| Crystal | Symmetry | Case | Functional | Remark | Result |
|---|---|---|---|---|---|
| KNiC<sub>2</sub>O<sub>6</sub> | R-3 | - | r²SCAN+U | - | stiffness matrix element C<sub>11</sub> 119 GPa; stiffness matrix element C<sub>12</sub> 28.5 GPa; stiffness matrix element C<sub>13</sub> 34.5 GPa; stiffness matrix element C<sub>33</sub> 58.8 GPa; stiffness matrix element C<sub>44</sub> 19.4 GPa; stiffness matrix element C<sub>14</sub> 9.4 GPa |
| ordered BaSe<sub>0.8</sub>S<sub>0.2</sub> | Immm | sulfur self-interstitial (S<sub>i</sub>) | HSE06 | - | charge-state transition level (+2/0) referenced to the VBM 0.13 eV; charge-state transition level (+2/0) under the CBM 2.71 eV; charge-state transition level (0/-2) referenced to the VBM 2.53 eV; charge-state transition level (0/-2) under the CBM 0.30 eV |
| KCdPuTe3 | Cmcm | - | r²SCAN+rVV10 | - | Bader partial charge averaged over K sites 0.82 e; Bader partial charge averaged over Cd sites 0.45 e; Bader partial charge averaged over Pu sites 1.59 e; Bader partial charge averaged over Te sites -0.95 e |
| PuAuCd<sub>2</sub>O<sub>6</sub> | C2/m | - | r2SCAN | - | energy above hull (E<sub>hull</sub>) 23 meV atom⁻¹; cohesive energy of the solid 4.22 eV/atom; mass per unit volume 8.54 g/cm3; DFT+SOC formation energy -1.672 eV/atom |
| K2LiCrBr6 | P-3m1 | - | r²SCAN+U+rVV10 | - | magnetic moment 0.00 μB per atom |
| a-Al<sub>0.84</sub>La<sub>0.08</sub>Si<sub>0.08</sub>O<sub>1.54</sub> | - | - | r²SCAN+rVV10 | a learned potential made the glass | harmonic phonon specific heat at 100 K 0.211 J/(g K); harmonic phonon specific heat at 150 K 0.358 J/(g K); harmonic phonon specific heat at 200 K 0.487 J/(g K); harmonic phonon specific heat at 250 K 0.594 J/(g K); harmonic phonon specific heat at 300 K 0.679 J/(g K); harmonic phonon specific heat at 400 K 0.797 J/(g K) |
| Mg3HfPt12 | P4/mmm | - | r2SCAN | - | mean imaginary part of the interband dielectric function from 800 to 2500 nm 38 |
| Pa<sub>3</sub>NaRb<sub>4</sub>Se<sub>8</sub> | R-3m | - | r²SCAN+rVV10 | - | occupation n_4p per Rb atom 6.0; occupied Rb 4p band centre relative to the VBM -12.43 eV; occupation n_6d per Pa atom 2.3; occupation n_5f per Pa atom 1.9; occupied Pa 5f band centre relative to the VBM -1.05 eV; occupation n_4p per Se atom 4.7 |
| ordered Si<sub>0.625</sub>Ge<sub>0.375</sub> | Cm | - | RPA@r²SCAN | - | formation enthalpy 0.01 eV/atom |
| Sr<sub>2</sub>BaAs<sub>4</sub> | Fdd2 | - | r²SCAN+rVV10 | - | DOS effective mass m<sub>d</sub>* of the conduction band 0.73 m_0; CB effective density of states at 300 K 1.6e+19 cm^-3; energy separation between the two lowest conduction bands 0.13 eV; hole effective mass m<sub>p</sub>* 2.0 m_0; density of states effective mass of holes 4.1 m_0; N<sub>v</sub> at 300 K 2.1e+20 cm^-3 |
| AgPt<sub>2</sub>Pd | R-3m | - | r2SCAN | metallic, and in good metals electrons carry most of the heat | Pugh ratio (K/G) 3.20; longitudinal elastic wave velocity (v<sub>l</sub>) 4.21 km s⁻¹; shear sound velocity 1.98 km s⁻¹; mean sound velocity v<sub>m</sub> 2.23 km s⁻¹; T<sub>Debye</sub> 266 K; κ<sub>ph</sub>,min 0.73 W/m·K |
| ordered Mg<sub>0.125</sub>Cd<sub>0.875</sub>S | P3m1 | - | evGW0@PBEsol | - | calculated band gap E<sub>g</sub> 2.12 eV |
| PuZnO<sub>4</sub> | Pnc2 | - | r²SCAN+U | - | energy above hull (E<sub>hull</sub>) 129 meV atom⁻¹; mass per unit volume 8.08 g/cm3 |
| thulium(III) iodide | C2/m | - | HSE06 | 4f levels left out | calculated E<sub>g</sub> (direct) 3.64 eV; calculated band gap with SOC 3.32 eV; calculated minimum vertical band gap in the presence of SOC 3.50 eV |
| Pu<sub>2</sub>InKCl<sub>8</sub> | P2/m | - | r²SCAN+U | - | energy above hull (E<sub>hull</sub>) 69 meV atom⁻¹; mass per unit volume 3.79 g/cm3 |
| TaRhSn | F-43m | (331) surface, ending in Ta over Rh, from the bulk band edges | HSE06 | - | conduction band minimum below the vacuum level 2.97 eV |